{"formula": "Zr3O(0001) (R-3c)/MgI2(0001) (P-3m1) interface", "xc": "r2SCAN+rVV10", "shortest nearest-neighbor distance across the interface [Å]": 3.04, "interface dipole Δ [eV]": 1.37}
{"formula": "Au(111) (Fm-3m)/BaF2(111) (Fm-3m) interface", "xc": "r2SCAN+rVV10", "shortest nearest-neighbor distance across the interface [Å]": 2.59, "interface dipole Δ [eV]": 0.765}
{"formula": "LuS(100) (Fm-3m)/Al2TiO5(010) (Cmcm) interface", "xc": "r2SCAN+rVV10", "shortest nearest-neighbor distance across the interface [Å]": 2.11, "interface dipole Δ [eV]": -2.35}
{"formula": "Ti5Si3(10-11) (P6_3/mcm)/CuRhO2(10-14) (R-3m) interface", "xc": "r2SCAN+rVV10", "shortest nearest-neighbor distance across the interface [Å]": 1.70}
{"formula": "Mo(111) (Im-3m)/CaMg2Sb2(0001) (P-3m1) interface", "xc": "r2SCAN+rVV10", "shortest nearest-neighbor distance across the interface [Å]": 2.71, "interface dipole Δ [eV]": 1.10}
{"formula": "Fd-3m LaRh2(110) on C2/m Zn2V2O7(021)", "xc": "r2SCAN+rVV10", "shortest nearest-neighbor distance across the interface [Å]": 2.23, "interface dipole Δ [eV]": -2.75}
{"formula": "CaMnO3(001) (Pnma)/BiAlO3(11-20) (R3c) interface", "xc": "r2SCAN+rVV10", "shortest nearest-neighbor distance across the interface [Å]": 1.87, "interface dipole Δ [eV]": -0.970}
{"formula": "DyH2(111) (Fm-3m)/Nb2O5(001) (C2/c) interface", "xc": "r2SCAN+rVV10", "shortest nearest-neighbor distance across the interface [Å]": 2.09, "interface dipole Δ [eV]": -2.18}
{"formula": "RhSi(110) (P2_13)/BaSrTi2O6(100) (I4mm) [perovskite (110)] interface", "xc": "r2SCAN+rVV10", "shortest nearest-neighbor distance across the interface [Å]": 1.64, "interface dipole Δ [eV]": 1.28}
{"formula": "Ag(100) (Fm-3m)/4H SiC(10-10) interface", "xc": "r2SCAN+rVV10", "shortest nearest-neighbor distance across the interface [Å]": 2.19, "interface dipole Δ [eV]": -0.85}
{"formula": "Fm-3m TiN(100) on Cmc21 BaZnF4(010)", "xc": "r2SCAN+rVV10", "shortest nearest-neighbor distance across the interface [Å]": 2.22, "interface dipole Δ [eV]": 0.529}
{"formula": "SrHg(100) (Pm-3m)/Cs2Se3(010) (Cmc2_1) interface", "xc": "r2SCAN+rVV10", "shortest nearest-neighbor distance across the interface [Å]": 2.94}
{"formula": "VRh3(110) (Pm-3m)/LaAlO3(11-20) (R-3c) interface", "xc": "r2SCAN+rVV10", "shortest nearest-neighbor distance across the interface [Å]": 1.80, "interface dipole Δ [eV]": 0.494}
{"formula": "LaZn5(0001) (P6/mmm)/RuAl2(001) (Fddd) interface", "xc": "r2SCAN+rVV10", "shortest nearest-neighbor distance across the interface [Å]": 2.60, "interface dipole Δ [eV]": 0.27}
{"formula": "Ta2C(01-11) (P-3m1)/GaP(110) (F-43m) interface", "xc": "r2SCAN+rVV10", "shortest nearest-neighbor distance across the interface [Å]": 2.18, "interface dipole Δ [eV]": 0.264}
{"formula": "YP(100) (Fm-3m)/SrBiO3(010) (P2_1/c) interface", "xc": "r2SCAN+rVV10", "shortest nearest-neighbor distance across the interface [Å]": 1.72, "interface dipole Δ [eV]": -0.0111}
{"formula": "KF(100) (Fm-3m)/SiO2(001) (P4_32_12) interface", "xc": "r2SCAN+rVV10", "shortest nearest-neighbor distance across the interface [Å]": 1.61}
{"formula": "Ta2Si(101) (I4/mcm)/NiFe2O4(100) (Imma) [spinel (110)] interface", "xc": "r2SCAN+rVV10", "shortest nearest-neighbor distance across the interface [Å]": 2.04, "interface dipole Δ [eV]": -0.99}
{"formula": "Nb(110) (Im-3m)/4H SiC(10-10) interface", "xc": "r2SCAN+rVV10", "shortest nearest-neighbor distance across the interface [Å]": 2.10, "interface dipole Δ [eV]": -0.20}
{"formula": "K2HgO2(001) (I4/mmm)/Si(100) (Fd-3m) interface", "xc": "r2SCAN+rVV10", "shortest nearest-neighbor distance across the interface [Å]": 1.58, "interface dipole Δ [eV]": -1.76}
{"formula": "BP(100) (F-43m)/MgO(100) (Fm-3m) interface", "xc": "r2SCAN+rVV10", "shortest nearest-neighbor distance across the interface [Å]": 1.40}
{"formula": "BaTiSi3O9(0001) (P-6c2)/Pb3O4(110) (Pbam) interface", "xc": "r2SCAN+rVV10", "shortest nearest-neighbor distance across the interface [Å]": 1.61}
{"formula": "Zr(10-10) (P6_3/mmc)/CdTe(110) (F-43m) interface", "xc": "r2SCAN+rVV10", "shortest nearest-neighbor distance across the interface [Å]": 2.76, "interface dipole Δ [eV]": -0.374}
{"formula": "LaRh(010) (Cmcm)/ZrCoBi(100) (F-43m) interface", "xc": "r2SCAN+rVV10", "shortest nearest-neighbor distance across the interface [Å]": 2.60, "interface dipole Δ [eV]": -0.76}